BaCoZn3 (Pm-3m)
functional: DFT (PBEsol)
cell volume (Z = 1): 102.7 Å³

As8O11 (P1)
functional: r2SCAN meta-GGA
cell volume (19 atoms): 329.8 Å³

Ti3Si4 (I4/mmm)
functional: HSE06 hybrid DFT
cell volume: 203.2 Å³
number of atoms in the cell: 14

InAl2Sb3 (P3m1)
functional: PET-OMAD-S (machine-learned potential)
cell volume (Z = 1): 185.0 Å³
volume per atom: 30.83 Å³